Simulation summary

[r²SCAN+rVV10] monoclinic TaNb2Se4S2 [Cm]: stiffness coefficient c11 = 169 GPa, stiffness coefficient c12 = 54.7 GPa, stiffness coefficient c13 = 8.7 GPa, stiffness coefficient c22 = 173 GPa, stiffness coefficient c23 = 7.9 GPa, stiffness coefficient c33 = 48.6 GPa
[r²SCAN+rVV10] orthorhombic BaAg2SiSe4 [I222]: stiffness coefficient c44 = 15.1 GPa, stiffness coefficient c55 = 16.6 GPa, stiffness coefficient c66 = 25.1 GPa
[r²SCAN] tetragonal Pd6ZnIn [P4/mmm]: stiffness coefficient c11 = 224 GPa, stiffness coefficient c12 = 112 GPa, stiffness coefficient c13 = 161 GPa, stiffness coefficient c33 = 176 GPa, stiffness coefficient c44 = 61.6 GPa, stiffness coefficient c66 = 10.1 GPa
[r²SCAN+rVV10] C16H12MnN8 [C2/c]: stiffness coefficient c46 = 0.0 GPa
[r²SCAN] monoclinic Ba8InSn2 [C2/m]: stiffness coefficient c44 = 12.8 GPa, stiffness coefficient c55 = 6.0 GPa, stiffness coefficient c66 = 13.3 GPa, stiffness coefficient c15 = -2.4 GPa, stiffness coefficient c25 = -1.8 GPa, stiffness coefficient c35 = 0.0 GPa
[r²SCAN+rVV10] Y8InS4 [I4/m]: stiffness coefficient c11 = 119 GPa, stiffness coefficient c12 = 42.8 GPa, stiffness coefficient c13 = 46.4 GPa, stiffness coefficient c33 = 131 GPa, stiffness coefficient c44 = 49.6 GPa, stiffness coefficient c66 = 31.9 GPa
[r²SCAN+rVV10 and r²SCAN] SnGeSe4 [P-42c]: stiffness coefficient c11 = 42.3 GPa, stiffness coefficient c12 = 8.6 GPa, stiffness coefficient c13 = 28.0 GPa, stiffness coefficient c33 = 39.8 GPa, stiffness coefficient c44 = 24.9 GPa, stiffness coefficient c66 = 8.1 GPa
[r²SCAN+rVV10] orthorhombic SrAl4Te7 [Pmn21]: stiffness coefficient c44 = 7.9 GPa, stiffness coefficient c55 = 6.2 GPa, stiffness coefficient c66 = 3.8 GPa
[r²SCAN] beta-FeP4 [C2/c]: stiffness coefficient c46 = 14.6 GPa
[r²SCAN] cubic NbCoGe [F-43m]: stiffness coefficient c11 = 341 GPa, stiffness coefficient c12 = 122 GPa, stiffness coefficient c44 = 107 GPa
[r²SCAN] tetragonal Sc2Pd9Te [P4/mmm]: stiffness coefficient c11 = 213 GPa, stiffness coefficient c12 = 128 GPa, stiffness coefficient c13 = 126 GPa, stiffness coefficient c33 = 198 GPa, stiffness coefficient c44 = 58.8 GPa, stiffness coefficient c66 = 77.1 GPa
[r²SCAN] monoclinic Ba2PdIn3 [Cm]: stiffness coefficient c46 = 5.5 GPa
[r²SCAN+rVV10] monoclinic Tl3YBi2S6 [C2/m]: stiffness coefficient c44 = 30.5 GPa, stiffness coefficient c55 = 30.5 GPa, stiffness coefficient c66 = 31.7 GPa, stiffness coefficient c15 = -14.8 GPa, stiffness coefficient c25 = 14.8 GPa, stiffness coefficient c35 = -0.1 GPa
[r²SCAN] BaLa3In2 [Pm]: stiffness coefficient c46 = 0.3 GPa
[r²SCAN] Ba2AlGe2 [C2/m]: stiffness coefficient c46 = 1.7 GPa
[r²SCAN] W2NiP3 [C2/m]: stiffness coefficient c46 = -27.4 GPa